Calculated properties

[r2SCAN meta-GGA] Cu2Cd0.917Zn0.083GeSe4 in I-42m, random alloy: ΔH_mix = 0.5 meV atom⁻¹, solid-solution interaction parameter W = 0.055 eV per shared site, volumetric mass density = 5.64 g/cm³, unit-cell volume increase over the Vegard value = 0.0 %